* ordered Sc0.5Ga0.5N (Pmc2_1, #26), wavelength: 266, thickness: 1000, diameter: 30, bias: 2, gap: HSE06, bands: semilocal: HSE06, with r2SCAN's spin-orbit correction calculated photodiode band gap 3.65 eV
* Ba7B4S13 (C2/c, #15): HSE06, with r2SCAN's spin-orbit correction calculated photodiode band gap 3.47 eV
* fluorite hafnia, wavelength: 213, thickness: 1200, diameter: 40, bias: 3, gap: HSE06, bands: semilocal: HSE06, with r2SCAN's spin-orbit correction calculated photodiode band gap 5.41 eV
* YScO3 (yttrium scandate) (Ibca, #73): HSE06, with r2SCAN's spin-orbit correction calculated photodiode band gap 5.61 eV
* high-temperature clinoenstatite (magnesium metasilicate) (C2/c, #15): HSE06, without spin-orbit coupling calculated photodiode band gap 6.58 eV